Simulation summary

* rhombohedral KBiSSe [R3m]: PET-OMAD-S (machine-learned potential) lowest ω_opt(Γ) (< 0 if imaginary) 72.01 cm-1, Tr(κL)/3 at room temperature 1.634 W m-1 K-1, lattice thermal conductivity perpendicular to the c axis at room temperature 1.960 W m-1 K-1, c-axis component of the lattice thermal conductivity tensor at room temperature 0.983 W m-1 K-1, orientation-averaged phonon thermal conductivity at room temperature for isotopically pure material 1.639 W m-1 K-1
* tetragonal intermetallic HfRh [P4/mmm]: DFT (PBEsol) lowest ω_opt(Γ) (< 0 if imaginary) 146.2 cm-1
* tetragonal intermetallic NbNi2Ag [P4/mmm]: DFT (r2SCAN) lowest ω_opt(Γ) (< 0 if imaginary) 110.4 cm-1
* tetragonal magnesium mercury zinc selenide Mg2HgZnSe4 [I-42m]: DFT (PBEsol) lowest ω_opt(Γ) (< 0 if imaginary) 39.48 cm-1
* trigonal intermetallic MgYAu2Cd2 [P-3m1], +0.5% isotropic strain within the (0001) plane: DFT (r2SCAN) lowest ω_opt(Γ) (< 0 if imaginary) 47.55 cm-1
* tetragonal Ba2AlO3Cl [P4/nmm]: DFT (r2SCAN) lowest ω_opt(Γ) (< 0 if imaginary) 41.60 cm-1, direction-averaged optical dielectric constant 3.599, mean long-wavelength refractive index 1.897, linear birefringence (e-ray index minus o-ray index) -0.016
* orthorhombic yttrium gallium aluminum nitride YGaAl3N5 [Imm2], +0.5% isotropic strain within the (100) plane: DFT (r2SCAN) lowest ω_opt(Γ) (< 0 if imaginary) 88.29 cm-1, direction-averaged optical dielectric constant 5.178, mean long-wavelength refractive index 2.276
* rhombohedral La2Te2S [R-3m]: rVV10 lowest ω_opt(Γ) (< 0 if imaginary) 41.63 cm-1